Al$_{2}$Cu$_{4}$Ti$_{3}$ [P$\bar{3}$m1, trigonal]
functional: r2SCAN
bare plasma frequency ω$_{pl}$: 2.10 eV
rms Fermi velocity ⟨v_F²⟩^(1/2): 2.75 ×10⁵ m/s
resistivity–mean free path product (ρλ): 34.0 ×10⁻¹⁶ Ω m²
ħω_p,min: 1.97 eV
ħω_p (max): 2.16 eV
resistivity scaling figure of merit ρλ for the best axis: 31.7 ×10⁻¹⁶ Ω m²

Al$_{4}$Zr$_{5}$ [P6$_{3}$/mcm, hexagonal]
functional: r2SCAN
bare plasma frequency ω$_{pl}$: 2.80 eV
rms Fermi velocity ⟨v_F²⟩^(1/2): 3.00 ×10⁵ m/s
resistivity–mean free path product (ρλ): 19.8 ×10⁻¹⁶ Ω m²
ħω_p,min: 2.22 eV
ħω_p (max): 3.71 eV
resistivity scaling figure of merit ρλ for the best axis: 12.0 ×10⁻¹⁶ Ω m²

Ce5Al [P6/mmm]
functional: r2SCAN
bare plasma frequency ω$_{pl}$: 1.88 eV
rms Fermi velocity ⟨v_F²⟩^(1/2): 1.37 ×10⁵ m/s
ħω_p,min: 1.81 eV
ħω_p (max): 2.01 eV

Co2FeSi [P4/mmm]
functional: r2SCAN
bare plasma frequency ω$_{pl}$: 5.16 eV
rms Fermi velocity ⟨v_F²⟩^(1/2): 6.76 ×10⁵ m/s
resistivity–mean free path product (ρλ): 13.9 ×10⁻¹⁶ Ω m²
ħω_p,min: 5.10 eV
ħω_p (max): 5.19 eV
resistivity scaling figure of merit ρλ for the best axis: 12.7 ×10⁻¹⁶ Ω m²

Ni$_{4}$Sr$_{3}$Ge$_{4}$ [Immm, orthorhombic]
functional: r2SCAN
bare plasma frequency ω$_{pl}$: 3.37 eV
rms Fermi velocity ⟨v_F²⟩^(1/2): 3.95 ×10⁵ m/s
resistivity–mean free path product (ρλ): 18.4 ×10⁻¹⁶ Ω m²
ħω_p,min: 1.92 eV
ħω_p (max): 4.32 eV
resistivity scaling figure of merit ρλ for the best axis: 11.8 ×10⁻¹⁶ Ω m²

Mg$_{2}$YBa [P4/mmm, tetragonal]
functional: r2SCAN
bare plasma frequency ω$_{pl}$: 3.22 eV
rms Fermi velocity ⟨v_F²⟩^(1/2): 3.96 ×10⁵ m/s
resistivity–mean free path product (ρλ): 20.0 ×10⁻¹⁶ Ω m²
ħω_p,min: 2.57 eV
ħω_p (max): 3.50 eV
resistivity scaling figure of merit ρλ for the best axis: 17.5 ×10⁻¹⁶ Ω m²

Mo$_{6}$NbTi [Amm2, orthorhombic]
functional: r2SCAN
bare plasma frequency ω$_{pl}$: 6.57 eV
rms Fermi velocity ⟨v_F²⟩^(1/2): 7.04 ×10⁵ m/s
resistivity–mean free path product (ρλ): 8.58 ×10⁻¹⁶ Ω m²
ħω_p,min: 6.18 eV
ħω_p (max): 7.11 eV
resistivity scaling figure of merit ρλ for the best axis: 7.64 ×10⁻¹⁶ Ω m²

Ga$_{2}$CuHf [P4/mmm, tetragonal]
functional: r2SCAN
bare plasma frequency ω$_{pl}$: 5.38 eV
rms Fermi velocity ⟨v_F²⟩^(1/2): 7.65 ×10⁵ m/s
resistivity–mean free path product (ρλ): 14.0 ×10⁻¹⁶ Ω m²
ħω_p,min: 5.12 eV
ħω_p (max): 5.86 eV
resistivity scaling figure of merit ρλ for the best axis: 11.3 ×10⁻¹⁶ Ω m²

Bi$_{2}$RuZr$_{4}$ [I4/mcm, tetragonal]
functional: r2SCAN
bare plasma frequency ω$_{pl}$: 1.96 eV
rms Fermi velocity ⟨v_F²⟩^(1/2): 2.03 ×10⁵ m/s
resistivity–mean free path product (ρλ): 31.7 ×10⁻¹⁶ Ω m²
ħω_p,min: 1.32 eV
ħω_p (max): 2.84 eV
resistivity scaling figure of merit ρλ for the best axis: 15.9 ×10⁻¹⁶ Ω m²

InRuLa$_{2}$C [P4/mmm, tetragonal]
functional: r2SCAN
bare plasma frequency ω$_{pl}$: 3.88 eV
rms Fermi velocity ⟨v_F²⟩^(1/2): 5.11 ×10⁵ m/s
resistivity–mean free path product (ρλ): 17.9 ×10⁻¹⁶ Ω m²
ħω_p,min: 3.77 eV
ħω_p (max): 4.09 eV
resistivity scaling figure of merit ρλ for the best axis: 15.6 ×10⁻¹⁶ Ω m²

SnInZr$_{4}$N$_{2}$ [P$\bar{6}$m2, hexagonal]
functional: r2SCAN
bare plasma frequency ω$_{pl}$: 4.21 eV
rms Fermi velocity ⟨v_F²⟩^(1/2): 5.24 ×10⁵ m/s
resistivity–mean free path product (ρλ): 15.9 ×10⁻¹⁶ Ω m²
ħω_p,min: 2.65 eV
ħω_p (max): 4.80 eV
resistivity scaling figure of merit ρλ for the best axis: 12.9 ×10⁻¹⁶ Ω m²

Ir$_{2}$TaTi$_{5}$ [P$\bar{4}$m2, tetragonal]
functional: r2SCAN
bare plasma frequency ω$_{pl}$: 2.73 eV
rms Fermi velocity ⟨v_F²⟩^(1/2): 2.27 ×10⁵ m/s
resistivity–mean free path product (ρλ): 16.8 ×10⁻¹⁶ Ω m²
ħω_p,min: 2.36 eV
ħω_p (max): 2.89 eV
resistivity scaling figure of merit ρλ for the best axis: 15.2 ×10⁻¹⁶ Ω m²

CuRuY$_{2}$ [P4/mmm, tetragonal]
functional: r2SCAN
bare plasma frequency ω$_{pl}$: 4.97 eV
rms Fermi velocity ⟨v_F²⟩^(1/2): 5.24 ×10⁵ m/s
resistivity–mean free path product (ρλ): 11.5 ×10⁻¹⁶ Ω m²
ħω_p,min: 4.57 eV
ħω_p (max): 5.67 eV
resistivity scaling figure of merit ρλ for the best axis: 10.0 ×10⁻¹⁶ Ω m²

GaPt$_{6}$La$_{2}$Si [Pmmn, orthorhombic]
functional: r2SCAN
bare plasma frequency ω$_{pl}$: 3.51 eV
rms Fermi velocity ⟨v_F²⟩^(1/2): 4.48 ×10⁵ m/s
resistivity–mean free path product (ρλ): 19.5 ×10⁻¹⁶ Ω m²
ħω_p,min: 3.16 eV
ħω_p (max): 3.68 eV
resistivity scaling figure of merit ρλ for the best axis: 17.8 ×10⁻¹⁶ Ω m²

gamma′-trinickel aluminide [Pm$\bar{3}$m, cubic]
functional: r2SCAN
bare plasma frequency ω$_{pl}$: 4.49 eV
rms Fermi velocity ⟨v_F²⟩^(1/2): 4.17 ×10⁵ m/s
resistivity–mean free path product (ρλ): 11.6 ×10⁻¹⁶ Ω m²
current spin polarization: 4 %

Hf$_{5}$Sc$_{5}$Si$_{6}$ [Amm2, orthorhombic]
functional: r2SCAN
bare plasma frequency ω$_{pl}$: 2.60 eV
rms Fermi velocity ⟨v_F²⟩^(1/2): 2.63 ×10⁵ m/s
resistivity–mean free path product (ρλ): 20.5 ×10⁻¹⁶ Ω m²
ħω_p,min: 2.19 eV
ħω_p (max): 3.04 eV
resistivity scaling figure of merit ρλ for the best axis: 15.8 ×10⁻¹⁶ Ω m²